* MgCu2-type SrAl2 [Fd-3m]: PBE lowest ω$_{opt}$(Γ) (< 0 if imaginary) 129.4 cm-1
* AlBNP [P3m1, trigonal], under 2 GPa: HSE06 computed bandgap 2.08 eV
* NiCN2 [P63/mmc]: r2SCAN density 4.18 g cm⁻³, decomposition energy ΔE$_d$ (compound minus competing phases) 48 meV/atom, E$_{coh}$ per atom 5.42 eV per atom
* Rb$_2$MnF$_4$ [I4/mmm, tetragonal]: LDA (remark: doubtful) harmonic average of the effective mass of holes over crystal directions 7.353 m0
* K$_2$GdF$_5$ [I4mm, tetragonal]: r2SCAN+rVV10 density 2.45 g cm⁻³, decomposition energy ΔE$_d$ (compound minus competing phases) 288 meV/atom, E$_{coh}$ per atom 4.79 eV per atom
* MgTiB$_4$ [Pmmm, orthorhombic]: PET-OMAD-S (machine-learned potential) transverse wave speed c$_T$ in a polycrystalline solid 7.150 km s⁻¹, elastic-constant Debye temperature T$_D$ 1126 K
* K$_4$CuO$_4$ [I4/m, tetragonal]: r2SCAN density 2.95 g cm⁻³, decomposition energy ΔE$_d$ (compound minus competing phases) 67 meV/atom, E$_{coh}$ per atom 3.20 eV per atom
* CeReN$_3$ [Pm$\bar{3}$m, cubic]: r2SCAN (remark: the magnetic order is undecided) maximum local moment m$_{max}$ 0.81 μ_B, μ$_{0M}$ 0.00 T, magnitude of the spin polarisation of the Fermi-level density of states 0.0 %
* ordered In$_{0.5}$Ga$_{0.5}$N [R3m, rhombohedral], +2.4% strain applied along the [0001] axis: PET-OMat-S (machine-learned potential) strain energy per atom 6.488 meV/atom, applied uniaxial stress (σ > 0 for tension) 6.260 GPa
* LuOCl [C2/m, monoclinic]: r2SCAN+rVV10 density 6.67 g cm⁻³, decomposition energy ΔE$_d$ (compound minus competing phases) 227 meV/atom, E$_{coh}$ per atom 6.10 eV per atom
* Ti$_2$SiO$_5$ [I4$_1$/amd, tetragonal], gap: HSE06, wavelength: 589, thickness: 500: r2SCAN+U with independent particles and HSE06's gap, at long wavelengths long-wavelength refractive index (IPA) 1.97, independent-particle birefringence Δn in the long-wavelength limit 0.133
* Sr$_2$CrNbO$_6$ [I4/m, tetragonal]: r2SCAN energy released on CO$_2$ uptake 1.30 eV per molecule, gravimetric CO$_2$ uptake in the first step 15.9 %
* HfMoN$_2$ [P$\bar{6}$m2, hexagonal]: r2SCAN bulk modulus K 304 GPa
* BaZnS$_2$ [C2/c, monoclinic]: r2SCAN formation energy -1.62 eV per atom
* ScInGaN3 [P3m1]: PBE CBM effective mass 0.37 m0
* CuNiF6 [R-3]: r2SCAN+U change in the magnetic energy difference (antiparallel minus parallel) per 1% volume increase -5.56 meV per magnetic atom, local moment size ratio m$_{FM}$/m$_{AFM}$ 1.05, relative decrease in the AFM stabilization energy for a 1% volume expansion -3.7 %